When CrWN2 (space group R3m) (spins 120° spiral) is calculated with DFT (PBEsol) (remark: doubtful), the energy relative to the parallel start is -179.9 meV per Cr atom.